When Ti3N (space group R-3c, #167) is calculated with DFT (r2SCAN), the V/N is 14 Å3/atom.
When ordered Hf0.75Ti0.25O2 (space group I-42m, #121) is calculated with hybrid DFT (HSE06) (remark: doubtful: the cell is unstable against strain in DFT), the stiffness matrix element C11 is 401.9 GPa, the stiffness matrix element C12 is 206.7 GPa, the stiffness matrix element C13 is 98.73 GPa, the stiffness matrix element C33 is 329.6 GPa and the stiffness matrix element C44 is 5.05 GPa.
We ran CHGNet 0.3.0+D3(BJ) (machine-learned potential) on ordered Mg0.5Cd0.5S (space group P3m1, #156) (uniaxial [1-100] strain of -1%) and found that its minimum optical phonon frequency ω_min at the Γ point (imaginary modes negative) is 31.30 cm-1.
When VP2S6 (space group P1, #1) is calculated with r2SCAN+rVV10, the bulk modulus B0 is 26 GPa.
When the (1 0 0) ordered In0.4Al0.6Sb surface (space group I-4m2, #119) (thickness t = 8.9 Å) is calculated with hybrid DFT (HSE06), the computed direct band gap is 1.502 eV.
When Al5Ga12Zn2 (space group C2/m, #12) is calculated with DFT (r2SCAN), the electric field gradient Vzz at Zn is 0.51 ×10²¹ V/m², the EFG asymmetry parameter η at the Zn site is 0.56, the magnitude of CQ(Zn) is 1.50 MHz and the highest-frequency Zn NQR line is 0.426 MHz.
When Zr2IrPt5 (space group Pbam) is calculated with DFT (r2SCAN), the small-sphere absorption in water over the 400–700 nm range is 7.0 μm²/μm³ and the small-sphere absorption in water over the 700–1350 nm range is 2.7 μm²/μm³.
When Al13V (space group C2/m, #12) is calculated with DFT (r2SCAN), the elastic stiffness C44 is 35.7 GPa, the elastic stiffness C55 is 53.1 GPa, the elastic stiffness C66 is 52.0 GPa, the elastic stiffness C15 is 0.7 GPa, the elastic stiffness C25 is 11.5 GPa and the elastic stiffness C35 is 1.6 GPa.
When Ta2Pd9Ni (space group P4/mmm) is calculated with optPBE-vdW, the density of states within about 0.4 eV of the Fermi energy is 0.662 states/eV per atom, the electron spin polarization in an energy window around EF is -26.74 % and the max. atomic spin moment ms is 0.479 μ_B.
When C18H24N6O6S2 (space group P-1, #2) is calculated with r2SCAN+rVV10, the electron effective mass in a direction tilted 6 degrees from the a axis is 5.2 m₀ and the electron effective mass at 11° from the b axis is 19 m₀.
We ran r2SCAN with spin–orbit coupling on valence-band holes in AuPb2I7 (space group P-1, #2) (remark: The undoped crystal's own electrons and holes change the coefficient by 10 μV/K or more up to 10¹⁸ per cm³ at 600 K and up to 10¹⁹ at 900 K, and the second set's often at heavier doping and lower temperature too. Those values, of which some even have their sign reversed, hang on the gap, and on giving electrons and holes the same relaxation time. r2SCAN usually makes a gap too narrow. HSE06 gives these bands a gap of 1.29 eV) and found that its absolute Seebeck coefficient S(T = 900 K) at doping level N = 1e+18 cm⁻³ is -232 uV/K, its absolute Seebeck coefficient S(T = 900 K) at doping level N = 1e+19 cm⁻³ is 333 uV/K, its absolute Seebeck coefficient S(T = 900 K) at doping level N = 1e+20 cm⁻³ is 374 uV/K and its absolute Seebeck coefficient S(T = 900 K) at doping level N = 1e+21 cm⁻³ is 185 uV/K.
We ran r2SCAN with HSE06 band edges on a H interstitial (H_i) in Au2BaO4 (space group I4_1/a, #88) (remark: further charges may be stable) and found that its zero-phonon line for hole capture in charge state -1 is 2.00 eV, its relaxation energy for hole capture in charge state -1 is 0.42 eV, its luminescence band maximum for radiative capture of a hole by the defect with charge -1 is 1.58 eV and its spectral width of the emission at room temperature (h⁺ capture, initial q = -1) is 0.53 eV.
We ran r2SCAN with HSE06 band edges on ScAl3 on CdZnTe2(110) (remark: this method failed its lab check) and found that its ΦBn is 0.44 eV and its ΦBp is 1.03 eV.
When SnIn2Pt2RhY3 (space group Amm2, #38) is calculated with DFT (r2SCAN), the intensity reflection coefficient at 450 nm is 49 %, the intensity reflection coefficient at 550 nm is 48 %, the intensity reflection coefficient at 633 nm is 47 % and the intensity reflection coefficient at 650 nm is 46 %.
We ran DFT (r2SCAN) on AlCuTi2 (space group P4/mmm, #123) and found that its Ti 3d PDOS at EF (states/eV/Ti atom) is 0.75, its Cu 3d PDOS at EF (states/eV/Cu atom) is 0.14 and its Al 3p PDOS at EF (states/eV/Al atom) is 0.26.
We ran DFT (r2SCAN) on Co6FeZr2 (space group C2/m, #12) and found that its ħω_p is 3.01 eV, its root-mean-square Fermi velocity is 2.45 ×10⁵ m/s, its bulk resistivity × electron mean free path is 16.3 ×10⁻¹⁶ Ω m², its minimum plasma frequency is 2.53 eV, its Drude plasma energy (maximum over directions) is 3.34 eV and its ρλ product along the best axis is 14.6 ×10⁻¹⁶ Ω m².
When C32H36Cl2N4O4Ru (space group P-1, #2) is calculated with hybrid DFT (HSE06), the computed min. direct gap is 1.96 eV and the computed band gap with SOC is 1.92 eV.
When In replacing Sn (In_Sn) in foordite (Nb2SnO6) is calculated with r2SCAN with HSE06 band edges, the donor level (+/0) above Ev is 0.99 eV, the donor ionization energy (+/0) is 1.51 eV, the acceptor ionization energy (0/-) is 1.34 eV and the acceptor level (0/-) below Ec is 1.16 eV.
When W replacing Ti (W_Ti) in tetragonal TiBaO3 is calculated with r2SCAN with HSE06 band edges (remark: further charges may be stable; By its imaginary polar vibration the perfect crystal would distort at 0 K, and these numbers are for the undistorted form), the spectral width of the emission at room temperature (h⁺ capture, initial q = +1) is 0.50 eV.
When C6HCl4NO2 (space group P-1, #2) is calculated with r2SCAN+rVV10, the N 2p PDOS per atom integrated over occupied states is 1.8, the occupied N 2p band centre relative to the VBM is -8.21 eV, the Cl 3p PDOS per atom integrated over occupied states is 5.0 and the occupied Cl 3p band centre relative to the VBM is -3.19 eV.
When the (1 1 1) B2 InTe surface is calculated with r2SCAN+rVV10, the E_surf is 0.1 J m-2.
When ordered PuBr1.5Cl0.5 (space group C2/m, #12) is calculated with r2SCAN+rVV10, the minimum plutonium–chlorine bond distance d_min is 2.86 Å and the minimum plutonium–bromine bond distance d_min is 3.01 Å.
We ran DFT (r2SCAN) on Mo5W7 (space group C2/m, #12) (remark: metallic, and in good metals electrons carry most of the heat) and found that its bulk/shear modulus ratio is 2.05, its vl is 5.66 km s⁻¹, its vt is 3.07 km s⁻¹, its Debye-averaged speed of sound is 3.43 km s⁻¹, its Debye temperature TD is 407 K and its amorphous limit of the lattice thermal conductivity is 1.0 W/mK.
When YRuZn (space group Pnma) is calculated with DFT (r2SCAN), the small-sphere absorption in water over the 400–700 nm range is 13 μm²/μm³ and the small-sphere absorption in water over the 700–1350 nm range is 4.0 μm²/μm³.